| Formula | Space group | Method | Remark | Formation energy [eV atom⁻¹] |
|---|---|---|---|---|
| MgTiS3 | R-3 | TPSS | doubtful: it includes the strain energy of another functional's geometry | -1.36 |
| P1 Tc1 | P63/mmc | r2SCAN | - | -0.45 |